Calculated properties

Ti3Ni2In (P4/mmm, No. 123) / DFT (r2SCAN) / formation enthalpy: -0.33 eV/atom
AuPd2Zn (P4/mmm, No. 123) / DFT (r2SCAN) / formation enthalpy: -0.36 eV/atom
Pd2B (Pnnm, No. 58) / MACE-MPA-0 (machine-learned potential) / formation enthalpy: -0.27 eV/atom
Y3Ir2CuAl3 (P-62m, No. 189) / hybrid DFT (HSE06) (remark: doubtful: it includes the strain energy of another functional's geometry) / formation enthalpy: -0.81 eV/atom
TiRhPtZn (F-43m, No. 216) / DFT (r2SCAN) / formation enthalpy: -0.82 eV/atom
ZrFeSi2 (Pnma) / DFT (r2SCAN) / formation enthalpy: -0.56 eV/atom
Ag9Ge2O8(NO3) (P1) / DFT (r2SCAN) / formation enthalpy: -0.62 eV/atom
Cs3Bi2PuTe6 (C2/m, No. 12) / r2SCAN+rVV10 / formation enthalpy: -0.98 eV/atom
K2PaBr6 (P2_1/c, No. 14) / r2SCAN+rVV10 / formation enthalpy: -1.87 eV/atom
Pd4Au3In4 (Immm, No. 71) / DFT (r2SCAN) / formation enthalpy: -0.39 eV/atom
FeRuIr4 (Cmc2_1, No. 36) / DFT (r2SCAN) / formation enthalpy: -0.02 eV/atom
MgCm2VO6 (C2/m) / r2SCAN+U / formation enthalpy: -3.21 eV/atom
KBiF4 (P4/mmm) / hybrid DFT (HSE06) / formation enthalpy: -2.64 eV/atom
cubic PbTiO3 (Pm-3m, No. 221) / DFT-LDA (remark: doubtful: it includes the strain energy of another functional's geometry) / formation enthalpy: -2.62 eV/atom [observed: PbTiO3 (distorted CaTiO3 type, P4mm): formation enthalpy -286.5 kcal/mol (298 K)]
Nb4CN3 (Amm2, No. 38) / hybrid DFT (HSE06) / formation enthalpy: -1.04 eV/atom
Cs5OsO6 (C2/m, No. 12) / DFT (r2SCAN) / formation enthalpy: -1.47 eV/atom
Ba3AgAu (Pnma) / r2SCAN+rVV10 / formation enthalpy: -0.38 eV/atom
Pd8SbAs2 (C2/m, No. 12) / DFT (r2SCAN) / formation enthalpy: -0.39 eV/atom
SrPt2InSb (P2_1/m, No. 11) / PET-OMat-S (machine-learned potential) / formation enthalpy: -0.76 eV/atom
Gd2Mo3O12 (C2/c, No. 15) / r2SCAN+U / formation enthalpy: -2.60 eV/atom
Hf3Zr3CuSb2 (P-62m) / DFT (r2SCAN) / formation enthalpy: -0.57 eV/atom
Ga5P3Se2S (Pmm2) / DFT (r2SCAN) / formation enthalpy: -0.62 eV/atom
Pb4ZnTiNb2O12 (Pm, No. 6) / DFT (r2SCAN) / formation enthalpy: -2.22 eV/atom
Pd7InBi13 (R3, No. 146) / DFT (r2SCAN) / formation enthalpy: -0.22 eV/atom